Calculated properties

According to r²SCAN+SOC, LaAgCu4 (F-43m) has a cell volume (24 atoms) of 381.9 Å³.